Task: estimate the vdW-DF2 result for Sn3Pb6Si [R3m].
Answer: average volume per atom 43 Å^3/atom

Q: What does r2SCAN give for V_Cu⁰ in rhombohedral NiCu [R-3m] (calculated in a cell of 36 atoms)?
A: The density of states within about 0.4 eV of the Fermi energy is 0.790 states/eV per atom, the degree of spin polarisation around EF is -60.81 %, the net spin magnetisation per cell is 11.91 Bohr magnetons and the largest atomic spin magnetic moment is 0.773 Bohr magnetons.

Task: estimate the r2SCAN result for tetragonal La2Y4Sn3O2 [I4/mmm].
Answer: shortest Y–O bond length 2.36 angstrom, shortest La–O bond length 2.67 angstrom and shortest Y–Sn bond length 3.14 angstrom

Q: What does r2SCAN give for tetragonal Al2SiSe [I-42d]?
A: The F_vib including zero-point energy at 50 K is 46 meV per atom, the F_vib including zero-point energy at 100 K is 43 meV per atom, the F_vib including zero-point energy at 200 K is 30 meV per atom, the F_vib including zero-point energy at 298 K is 7 meV per atom, the F_vib including zero-point energy at 600 K is -103 meV per atom and the F_vib including zero-point energy at 1000 K is -306 meV per atom.

Q: What does r2SCAN give for Cs2NaCo(CN)6 [P21/c]?
A: The calculated bandgap is 4.8 eV.

Q: What does PET-OMAD-S (machine-learned potential) give for GaScIn2N4 [I-4m2]?
A: The average volume per atom is 12 Å^3/atom.

Q: What does r²SCAN shifted to the HSE06 gap give for monoclinic RaNi2S4 [P21/m]?
A: The calculated absorption onset relative to the band gap is 0.17 eV, the threshold energy for direct absorption of 10 per micrometer is 2.30 eV, the absorption coefficient at 589 nm from direct transitions is 0.00 per μm and the ideal solar cell efficiency η (thickness L = 0.5 μm, direct absorption) is 17.2 %.

Task: estimate the HSE06 result for Si substituting for Ge (site 1 of 3) in Pt2Ni12Ge7 [P-6] (1 in 14).
Answer: density of states within about 0.4 eV of the Fermi energy 0.256 states/eV per atom

Q: What does r2SCAN give for YGaSi [P63/mmc]?
A: The reflectivity at 450 nm is 51 %, the reflectivity at 550 nm is 59 %, the reflectivity at 633 nm is 64 % and the reflectivity at 650 nm is 63 %.

Q: What does r²SCAN+rVV10 give for monoclinic Rb2U2NpS6 [C2/m]?
A: The enthalpy of formation is -1.8 eV atom⁻¹.

Q: What does r2SCAN give for monoclinic Ba2Ta6O15(SeO3)2 [C2/m]?
A: The rms atomic displacement of barium per Cartesian direction at 298 K is 0.092 angstrom, the rms atomic displacement of tantalum per Cartesian direction at 298 K is 0.060 angstrom, the rms atomic displacement of selenium per Cartesian direction at 298 K is 0.074 angstrom and the rms atomic displacement of oxygen per Cartesian direction at 298 K is 0.102 angstrom.

Q: What does PBEsol give for tetragonal Cr2Co3Cu [P4/mmm]?
A: The enthalpy of formation is 0.1 eV atom⁻¹.

Task: estimate the r²SCAN+rVV10 result for monoclinic C14H9Cu2N5S2 [P21].
Answer: shortest N–H bond length 1.02 angstrom, shortest C–H bond length 1.08 angstrom, shortest C–N bond length 1.17 angstrom, distance between nearest carbon atoms 1.38 angstrom, shortest C–S bond length 1.64 angstrom and shortest Cu–N bond length 1.88 angstrom

Task: estimate the r²SCAN+U result for tetragonal RaSrCu2O4 [P4/mmm].
Answer: absolute value of eQV_zz/h at the oxygen nucleus 8.34 MHz and highest nuclear quadrupole resonance frequency of oxygen 2.39 MHz

Q: What does HSE06 give for tetragonal Li5PS [P4/mmm]?
A: The calculated bandgap is 2.1 eV.

Task: estimate the r²SCAN with HSE06 band edges result for Li_Cd in rhombohedral CdGaPS [R3m] (growth conditions giving the lowest defect formation energy) (remark: further charges may be stable).
Answer: defect formation energy at mid-gap 0.42 eV

Task: estimate the r2SCAN result for triclinic Sr5Ti2N6 [P-1].
Answer: C45 5.8 GPa, C46 -5.9 GPa and C56 -0.2 GPa

Q: What does r²SCAN with HSE06 band edges give for Tb_Y in monoclinic BaY4Si5O17 [P21/m] (4f position, fractional coordinates 0.3, 0.04, 0.62, optimal growth conditions for forming this defect)?
A: The E_f(q = 0, EF = E_VBM) is 0.05 eV.

Task: estimate the r2SCAN result for YNiAl2 [Pnma].
Answer: Y 4d PDOS at EF (states/eV/Y atom) 0.60, Ni 3d PDOS at EF (states/eV/Ni atom) 0.27 and Al 3p PDOS at EF (states/eV/Al atom) 0.24

Task: estimate the HSE06 result for zircon-type ScVO4 ((110) biaxial strain, ε = -3%).
Answer: strain perpendicular to the (110) plane 3.655 %

Q: What does r²SCAN+U give for monoclinic Na2CaPuCl8 [P2/m]?
A: The ΔE_hull is 34 meV per atom and the theoretical density is 3.00 g cm⁻³.

Task: estimate the r²SCAN+D3(BJ) result for Ge_Al (site 2 of 4) in trigonal ordered AlTe0.5Se0.5 [P3m1] (1 out of 16) (remark: doubtful: the moment doesn't fit the electron count, so bands are partly filled on this k-mesh).
Answer: net spin magnetisation per cell 0.556 Bohr magnetons and largest atomic spin magnetic moment 0.120 Bohr magnetons

Task: estimate the r²SCAN+SOC result for holes in trigonal Y2CF2 [P-3m1] (remark: The undoped crystal's own electrons and holes change the coefficient by 10 μV/K or more up to 10¹⁸ per cm³ at 900 K, and the second set's often at heavier doping and lower temperature too. Those values hang on the gap, and on giving electrons and holes the same relaxation time. r2SCAN usually makes a gap too narrow. HSE06 gives these bands a gap of 1.94 eV).
Answer: thermoelectric power at 300 K and a carrier density of 1e+18 cm⁻³ 737 μV/K, thermoelectric power at 300 K and a carrier density of 1e+19 cm⁻³ 539 μV/K, thermoelectric power at 300 K and a carrier density of 1e+20 cm⁻³ 342 μV/K and thermoelectric power at 300 K and a carrier density of 1e+21 cm⁻³ 154 μV/K

Q: What does r2SCAN give for LiPd [P-6m2]?
A: The rms atomic displacement of lithium per Cartesian direction at 0 K is 0.089 angstrom and the rms atomic displacement of palladium per Cartesian direction at 0 K is 0.038 angstrom.